* KSmS₂ (R3̄m): SCAN+rVV10 maximum local spin moment 5.017 Bohr magnetons